Calculated properties

According to r2SCAN, Tl2PtS2 (Pbam) has a Vzz(Tl) of -14.5 ×10²¹ V/m², a (Vxx − Vyy)/Vzz at the Tl site of 0.06, a Vzz(S) of -8.88 ×10²¹ V/m², a (Vxx − Vyy)/Vzz at the S site of 0.43, a magnitude of the S quadrupole coupling constant of 14.9 MHz and a max. NQR freq. (S) of 7.68 MHz.
According to HSE06, Sr8Co4Fe4O23 (Imm2) has a maximum absolute local magnetic moment on Fe (atomic-sphere integration) of 3.58 μB, a maximum absolute local magnetic moment on Co (atomic-sphere integration) of 2.96 μB and a maximum absolute local magnetic moment on O (atomic-sphere integration) of 0.19 μB.
According to r2SCAN, AlIrRuZr (F-43m) has a convex hull distance ΔE_hull of 0.0 meV per atom, a cohesive energy of 6.65 eV atom⁻¹, a calculated density of 11.02 g/cc and a formation enthalpy with spin-orbit coupling of -0.962 eV atom⁻¹.
According to r2SCAN, Zr5O2N5 (C2/m) has a bulk modulus B of 239 GPa.
At the r2SCAN level, Ga2Sb (P63/mmc) (uniaxial strain ε = -1.2% along [0001]) shows a mean strain normal to the load axis of 0.467 %.
According to r2SCAN, PaCd3Na4O8 (R-3m) has a Vzz(Cd) of -6.01 ×10²¹ V/m² and a (Vxx − Vyy)/Vzz at the Cd site of 0.63.
At the r2SCAN level, CdZn5O6 (P3m1) shows a formation energy per atom of -1.55 eV atom⁻¹.
According to the RPA on the volume (on r2SCAN's orbitals), AgBI4 (I-4) has a RPA atomic volume of 35.10 Å³ per atom.
According to r2SCAN, CoMn2Ti (F-43m) has a Ti 3d orbital occupancy per atom of 3.1, an EF-referenced center of mass of the occupied Ti 3d partial DOS of -2.21 eV, a Mn 3d orbital occupancy per atom of 5.6, an EF-referenced center of mass of the occupied Mn 3d partial DOS of -3.35 eV, a Co 3d orbital occupancy per atom of 7.8 and an EF-referenced center of mass of the occupied Co 3d partial DOS of -2.37 eV.
At the r2SCAN+rVV10 level, aluminum phosphide (110) (F-43m) with a CaAg (001) (Cmcm) overlayer (remark: this method failed a lab check: work of separation) shows a work of separation W_sep of 1.66 J/m^2.
At the r2SCAN+rVV10 level, K3HCl2 (Immm) shows a convex hull distance ΔE_hull of 16 meV per atom, a cohesive energy of 2.90 eV atom⁻¹ and a calculated density of 1.86 g/cc.
At the PBEsol+SOC level, Ca2GeTe2F2 (P-4m2) (remark: without LO-TO splitting) shows a highest optical phonon frequency at Γ of 289 cm^-1.